First-principles data

r2SCAN+rVV10 gives a configurationally random alloy of Ti$_{0.515}$Sn$_{0.485}$Se$_{2}$ in P$\bar{3}$m1 a mixing energy of 50.0 meV/atom, an interaction parameter of 0.601 eV per shared site, a density of 5.43 g/cm³ and a volume above Vegard's law of 1.7 %. r2SCAN gives orthorhombic YFe$_{4}$Ge$_{2}$ in Pnnm a volume of 15.1 Å³/atom.